compound & symmetry & functional & result \\
\hline
GaBP2 & Cm & PBEsol+D3 & unit cell volume (24 atoms) 368.6 Å³; volume per atom 15.36 Å³ \\
ZnSn$_{4}$Se$_{5}$ & R-3m, No. 166 & PET-OMat-S (machine-learned potential) & unit cell volume (hexagonal axes, Z = 3) 779.6 Å³ \\
Ti5W & Cmmm & GGA-PBEsol & unit cell volume 196.9 Å³; number of formula units Z 2 \\
C12H14Cl4CuF2N2 & P21/c & r2SCAN+rVV10 & unit cell volume 758.8 Å³; number of atoms in the cell 70; volume per atom 10.84 Å³ \\
CaCu$_{2}$In & Fm-3m, No. 225 & r²SCAN & unit cell volume (Z = 4) 293.8 Å³; volume per atom 18.36 Å³ \\
LaCuSb2O5 & Pc & r2SCAN+rVV10 & unit cell volume (Z = 2) 274.9 Å³ \\
Ga$_{5}$PSb$_{4}$ & Imm2, No. 44 & PET-MAD-S 1.6 (machine-learned potential) & unit cell volume 539.2 Å³; number of formula units Z 2 \\
fcc calcium & Fm-3m, No. 225 & GGA-PBE & unit cell volume 168.7 Å³; number of atoms in the cell 4 \\
lead chromate & P2$_{1}$/c, No. 14 & r2SCANh & unit cell volume (24 atoms) 351.4 Å³ \\
Li$_{2}$Zn & P6/mmm, No. 191 & DFT-LDA & unit cell volume 41.83 Å³; number of atoms in the cell 3 \\
TaMnNi$_{2}$ & I4/mmm, No. 139 & BEEF-vdW & unit cell volume 103.2 Å³; number of formula units Z 2; volume per atom 12.89 Å³ \\
lacunar spinel GaNb$_{4}$S$_{8}$ & - & BEEF-vdW & unit cell volume 1030 Å³; number of formula units Z 4; volume per atom 19.80 Å³ \\
Ba$_{4}$Mg$_{8}$SnBiAs$_{6}$ & I-42m, No. 121 & GGA-PBEsol & unit cell volume 1041 Å³; number of formula units Z 2 \\
Ca2PbSnO6 & I4/m & GGA-PBEsol & unit cell volume 265.8 Å³; number of atoms in the cell 20 \\
bct silicon & I4/mmm, No. 139 & GGA-PBEsol & unit cell volume 169.6 Å³; number of atoms in the cell 8; volume per atom 21.20 Å³ \\
Mg$_{3}$ZrPt$_{4}$ & Im-3m, No. 229 & r²SCAN & unit cell volume 263.9 Å³; number of formula units Z 2; volume per atom 16.49 Å³ \\